Calculated properties

crystal & symmetry & case & method & remark & result \\
\hline
Cs2Ni3Te4 & Fmmm & (110) surface, 5.7 Å film & WC & doubtful: it includes the strain energy of another functional's geometry & specific surface energy 0.60 J/m2 \\
LiPbP3O9 & P-1 & - & HSE & - & calculated direct band gap 6.35 eV; calculated energy gap including spin-orbit interaction 5.63 eV; calculated lowest direct bandgap including spin-orbit interaction 5.77 eV \\
SrNi2Ga2 & P4/nmm & - & HISS & - & average volume per atom 17.6 Å³ per atom \\
substitutional Pt on the Ti site at the TiC(111)/4H-SiC(0001) interface & - & 3.05×10¹⁴/cm² & r²SCAN & a lone dopant may differ; an idealized interface; this method failed its lab check on Si and Ge & energy with respect to the main interfacial site when replacing titanium in the first atomic layer of TiC 0.00 eV; ΔE (substituting for Ti in bulk TiC, relative to the main interface site) 2.07 eV \\
Ba4As2Te & I-42d & light: 638, lifetime: 1, gap: HSE06, bands: semilocal & AMSET (on r2SCAN's bands) & - & electron drift mobility in the PV cell 21.7 cm² V⁻¹ s⁻¹; hole mobility μ_p in the solar cell 22.8 cm² V⁻¹ s⁻¹ \\
tetragonal Li₆CuO₄ & P4₂/nmc & - & r2SCAN shifted to the HSE06 gap & - & static refractive index n(0) 1.72; electronic part of the relative permittivity (ε_el) 2.95; refractive index at 589 nm 1.76; long-wavelength birefringence 0.053; Δn(589 nm) 0.070; reciprocal dispersive power 18 \\
orthorhombic Sc₄In₃S & Cmmm & - & r²SCAN & - & average volume per atom 23.2 Å³ per atom \\
triclinic Ca₂Bi₂O₅ & P1̄ & - & r²SCAN & - & conduction-band density-of-states effective mass 4.2 m_e; electron effective density of states (Nc) at 300 K 2.2e+20 cm^-3; energy separation to the next conduction band 0.13 eV; hole effective mass m_p* 5.8 m_e; hole density-of-states effective mass 5.9 m_e; valence band effective density of states N_v at 300 K 3.6e+20 cm^-3 \\